chalcopyrite copper gallium telluride [I-42d] by optB88-vdW => unit cell volume (Z = 4) 463.3 Å³
PbSnSe2 [Pmmn] by r²SCAN => volume of the conventional unit cell (Z = 2) 227.3 Å³, volume per atom 28.41 Å³
Hf3SSe3Te2 [P3m1] by r2SCAN+rVV10 => cell volume (Z = 1) 238.7 Å³
zinc blende boron phosphide [F-43m] by r2SCAN+rVV10 => conventional cell volume 93.04 Å³, number of atoms in the cell 8, volume per atom 11.63 Å³